{"formula": "CuAl5Se8", "sg": "C2", "case": "at 600 K", "xc": "r2SCAN", "a-axis κph within one 100 nm crystallite [W/m-K]": 1.7, "lattice thermal conductivity along the b axis within a single 100 nm grain [W/m-K]": 1.9, "intragranular κ_lat along the c axis (grain size 100 nm) [W/m-K]": 1.8}
{"formula": "SrNiC2", "sg": "Amm2", "case": "at 300 K", "xc": "r2SCAN", "a-axis κph within one 100 nm crystallite [W/m-K]": 6.6, "lattice thermal conductivity along the b axis within a single 100 nm grain [W/m-K]": 11, "intragranular κ_lat along the c axis (grain size 100 nm) [W/m-K]": 11}